Computed values

1. Ba2MgMo4O10(SeO3)4 [P1]: r2SCAN+U E_above_hull 84 meV atom⁻¹, mass per unit volume 4.43 g/cm3
2. Na4BiH [C2/m]: r2SCAN+rVV10 E_above_hull 64 meV atom⁻¹, cohesive energy E_c 1.94 eV/atom, mass per unit volume 3.34 g/cm3, formation energy with SOC -0.357 eV/atom
3. RaCaSi [P4/nmm]: DFT (r2SCAN) E_above_hull 0.0 meV atom⁻¹, cohesive energy E_c 3.20 eV/atom, mass per unit volume 4.60 g/cm3, formation energy with SOC -0.465 eV/atom
4. FeBO3 [Pnma]: r2SCAN+U E_above_hull 38 meV atom⁻¹, mass per unit volume 4.10 g/cm3 [experiment: FeBO3 (trigonal, R-3c): density = 4.28 g/cm³ (298 K, X-ray density)]
5. Tl3Ce3ZrSe8 [R-3m]: r2SCAN+rVV10 E_above_hull 34 meV atom⁻¹, cohesive energy E_c 4.73 eV/atom, mass per unit volume 6.14 g/cm3, formation energy with SOC -1.521 eV/atom
6. BaTeSe [C2]: r2SCAN+rVV10 E_above_hull 101 meV atom⁻¹, cohesive energy E_c 3.97 eV/atom, mass per unit volume 5.17 g/cm3, formation energy with SOC -1.494 eV/atom
7. GdAg2CrO4 [P-3m1]: r2SCAN+U E_above_hull 177 meV atom⁻¹, mass per unit volume 6.95 g/cm3
8. LiTaTe3O12 [P1]: DFT (r2SCAN) E_above_hull 4 meV atom⁻¹, cohesive energy E_c 4.50 eV/atom, mass per unit volume 6.46 g/cm3, formation energy with SOC -1.524 eV/atom
9. Cs2SiCl5F [I4mm]: r2SCAN+rVV10 E_above_hull 9 meV atom⁻¹, cohesive energy E_c 3.68 eV/atom, mass per unit volume 3.26 g/cm3
10. Ca8As5Cl [I-4]: r2SCAN+rVV10 E_above_hull 0.0 meV atom⁻¹, cohesive energy E_c 4.02 eV/atom, mass per unit volume 3.46 g/cm3
11. T2-phase NaNbO3: DFT (r2SCAN) E_above_hull 15 meV atom⁻¹, cohesive energy E_c 5.93 eV/atom, mass per unit volume 4.58 g/cm3 [experiment: NaNbO3 (orthorhombic, Pbcm): density = 4.55 g/cm³]
12. Sr2HfO4 [P4_2/ncm]: DFT (r2SCAN) E_above_hull 11 meV atom⁻¹, cohesive energy E_c 6.49 eV/atom, mass per unit volume 6.51 g/cm3, formation energy with SOC -3.446 eV/atom
13. Ba2BiV3O11 [P2_1/c]: DFT (r2SCAN) E_above_hull 14 meV atom⁻¹, cohesive energy E_c 5.76 eV/atom, mass per unit volume 5.07 g/cm3, formation energy with SOC -2.688 eV/atom
14. Sn2BrCl3 [C2/m]: r2SCAN+rVV10 E_above_hull 56 meV atom⁻¹, cohesive energy E_c 3.13 eV/atom, mass per unit volume 3.74 g/cm3, formation energy with SOC -1.062 eV/atom
15. CsK2BP2 [C2/c]: r2SCAN+rVV10 E_above_hull 10 meV atom⁻¹, cohesive energy E_c 3.22 eV/atom, mass per unit volume 2.52 g/cm3
16. LaCoNi4 [Cmmm]: DFT (r2SCAN) E_above_hull 35 meV atom⁻¹, cohesive energy E_c 4.72 eV/atom, mass per unit volume 8.42 g/cm3
17. Cs4CuGe2O7 [P-1]: r2SCAN+U E_above_hull 8 meV atom⁻¹, mass per unit volume 4.59 g/cm3
18. Sr4Mn3O10 [Cmce]: r2SCAN+U E_above_hull 4 meV atom⁻¹, mass per unit volume 5.24 g/cm3
19. NbOF3 [P-1]: r2SCAN+rVV10 E_above_hull 71 meV atom⁻¹, cohesive energy E_c 5.67 eV/atom, mass per unit volume 3.32 g/cm3
20. CdZn2(BO3)2 [P1]: DFT (r2SCAN) E_above_hull 32 meV atom⁻¹, cohesive energy E_c 5.05 eV/atom, mass per unit volume 4.90 g/cm3
21. huntite-type YSc3(BO3)4: DFT (r2SCAN) E_above_hull 18 meV atom⁻¹, cohesive energy E_c 7.03 eV/atom, mass per unit volume 3.53 g/cm3
22. Mg6ZrO8 [Fm-3m]: DFT (r2SCAN) E_above_hull 139 meV atom⁻¹, cohesive energy E_c 5.57 eV/atom, mass per unit volume 3.84 g/cm3
23. Ba2CrO4 [Pnma]: r2SCAN+U E_above_hull 0.0 meV atom⁻¹, mass per unit volume 5.47 g/cm3
24. UCl3·6H2O [P2/c]: r2SCAN+rVV10 E_above_hull 3 meV atom⁻¹, cohesive energy E_c 3.82 eV/atom, mass per unit volume 3.00 g/cm3, formation energy with SOC -1.314 eV/atom